crystal  space group  method  result
spinel trizirconium tetranitride  -  HSE06 hybrid DFT  unit cell volume (56 atoms) 754.3 Å³
Pb2SnNbO6  P4/mmm  GGA-PBEsol  unit cell volume (Z = 1) 134.9 Å³
Mg3ZnO4  R-3m  GGA-PBE  unit cell volume (hexagonal axes) 233.7 Å³; number of atoms in the cell 24
GeSi5N8  R-3m  PET-OMat-S+D3(BJ) (machine-learned potential)  unit cell volume (hexagonal axes) 358.6 Å³; number of formula units Z 3